Simulation summary

Within MS-B86bl, Al$_2$GaP$_3$ (P3m1, trigonal) is found to have a cell volume V (Z = 1) of 124.7 Å³ and a volume per atom of 20.78 Å³.

Li$_2$Mg$_5$Ti$_3$O$_5$N$_3$F$_2$ (P4mm, tetragonal) was studied in r2SCAN+rVV10, where its cell volume V equals 182.6 Å³, its number of atoms in the cell equals 20 and its volume per atom equals 9.130 Å³.

Within PET-OMat-S+D3(BJ) (machine-learned potential), MgAl$_2$Se$_2$S$_2$ (C2, monoclinic) is found to have a cell volume V (14 atoms) of 318.7 Å³.

Within r²SCAN, NbFeB (Pmma, orthorhombic) is found to have a cell volume V (18 atoms) of 200.7 Å³ and a volume per atom of 11.15 Å³.

Ba$_2$EuGe$_2$ (P4$_3$2$_1$2, tetragonal) was studied in PBE+U, where its cell volume V equals 664.0 Å³ and its number of formula units Z equals 4.

Within rev-vdW-DF2, Sb$_2$TeSe$_2$ (C2/m, monoclinic) is found to have a cell volume V of 588.8 Å³ and a number of atoms in the cell of 20.

InNiO$_3$ (Pnma, orthorhombic) was studied in r²SCAN, where its cell volume V (20 atoms) equals 201.1 Å³.

Within PET-MAD-S 1.6 (machine-learned potential), SrPbZnSb$_2$ (Cmc2$_1$, orthorhombic) is found to have a cell volume V of 611.3 Å³ and a number of formula units Z of 4.